According to DFT (r2SCAN), B11 TiCu has a phonon energy below which half of the resistivity at 77 K lies of 16 meV.

At the PBEsol + spin-orbit coupling level, zirconium copper antimonide (Zr2CuSb3) [P-4m2] shows a phonon energy below which half of the resistivity at 77 K lies of 12 meV.

At the PBEsol + spin-orbit coupling level, calcium iridium silicide (Ca2IrSi) [R3m] shows a phonon energy below which half of the resistivity at 77 K lies of 6.9 meV.

At the DFT (r2SCAN) level, yttrium nickel germanide (YNiGe) [Pnma] shows a phonon energy below which half of the resistivity at 77 K lies of 14 meV.

At the PBEsol + spin-orbit coupling level, Ag3Sn intermetallic [I4/mmm] shows a phonon energy below which half of the resistivity at 77 K lies of 9.1 meV.

At the PBEsol + spin-orbit coupling level, CaRhSn2 intermetallic [Cmcm] shows a phonon energy below which half of the resistivity at 77 K lies of 12 meV.

According to DFT (r2SCAN), YNiAl intermetallic [P-62m] has a phonon energy below which half of the resistivity at 77 K lies of 13 meV.

At the PBEsol + spin-orbit coupling level, Hf3C2N [P-3m1] shows a phonon energy below which half of the resistivity at 77 K lies of 18 meV.

At the DFT (r2SCAN) level, scandium hafnium nitride (ScHfN2) [P4/mmm] shows a phonon energy below which half of the resistivity at 77 K lies of 17 meV.

At the PBEsol + spin-orbit coupling level, YPt2In intermetallic [P63/mmc] shows a phonon energy below which half of the resistivity at 77 K lies of 10 meV.

According to DFT (r2SCAN), Y3Mg3PdCu2 [P-62m] has a phonon energy below which half of the resistivity at 77 K lies of 11 meV.

At the DFT (r2SCAN) level, niobium gallium carbide (Nb2GaC) [R3m] shows a phonon energy below which half of the resistivity at 77 K lies of 17 meV.